Computed values

1. FePO (space group P21/c, monoclinic): DFT-LDA (remark: another spin order may be lower) total magnetization 1.00 μB per formula unit
2. MnBe2Si (space group R3m, rhombohedral): GGA-PBEsol (remark: the magnetic order is undecided) total magnetization 1.02 μB per formula unit